DFT results

Within rVV10, C16H8Se3 (space group #19) is found to have a unit cell volume (108 atoms) of 1262 Å³.
PuAl (space group #123) was studied in PBEsol+D3(BJ)-ATM, where its cell volume V (2 atoms) equals 35.61 Å³.
ZnGe2SiO5 (space group #156) was studied in r2SCAN+rVV10, where its unit cell volume equals 114.1 Å³ and its number of formula units Z equals 1.
RbNa2SbO4 (space group #121) was studied in DFT-PBEsol, where its conventional cell volume equals 271.7 Å³ and its number of atoms in the cell equals 16.
Within r2SCAN+rVV10, YSI (space group #59) is found to have a unit cell volume (6 atoms) of 204.2 Å³.
vacancy-ordered double perovskite Cs2HfBr6 (space group #225) was studied in TM, where its unit cell volume (Z = 4) equals 1236 Å³.
Within r2SCAN+rVV10, AcICl3 (space group #11) is found to have a cell volume V of 647.2 Å³ and a number of formula units Z of 4.
Within DFT-r2SCAN, ordered W0.5Mo0.5 (space group #65) is found to have a unit cell volume (4 atoms) of 62.85 Å³ and a volume per atom of 15.71 Å³.